Calculated properties

compound  space group  functional  result
Al4NPSb2  R3m, No. 160  GGA-PBEsol  unit cell volume (hexagonal axes, 24 atoms) 519.9 Å³; volume per atom 21.66 Å³
ZrOSe  F-43m, No. 216  GGA-PBEsol  volume of the unit cell 208.3 Å³; number of atoms in the cell 12; volume per atom 17.36 Å³
Sc2MgO4  P4_122, No. 91  HSEsol  volume of the conventional unit cell (28 atoms) 321.7 Å³
ordered Ta0.5Nb0.5Cr2  I-4m2, No. 119  PET-OMat-S (machine-learned potential)  unit cell volume 167.0 Å³; number of atoms in the cell 12
Ni3Pd  P2_1/m, No. 11  SevenNet-l3i5 (machine-learned potential)  unit cell volume 96.95 Å³; number of formula units Z 2; volume per atom 12.12 Å³
Nb2Sn3CdO9  Cm, No. 8  r²SCAN  unit-cell volume (Z = 2) 464.7 Å³; volume per atom 15.49 Å³
Al4IrLuGeSi  R3m, No. 160  r²SCAN  unit cell volume (hexagonal axes) 447.6 Å³; number of formula units Z 3; volume per atom 18.65 Å³
MgLiNa2B6C6  P312, No. 149  r²SCAN  unit cell volume (16 atoms) 153.4 Å³
matlockite-type BiOCl  -  LDA  unit cell volume 106.3 Å³; number of atoms in the cell 6
Be5STe4  Imm2  PET-OMAD-S (machine-learned potential)  unit-cell volume 406.9 Å³; number of formula units Z 2
zinc-blende HgSe  -  r2SCAN+rVV10  unit cell volume (8 atoms) 232.0 Å³
RbCaICl2  P4/mmm  r2SCAN+rVV10  cell volume 175.8 Å³; number of formula units Z 1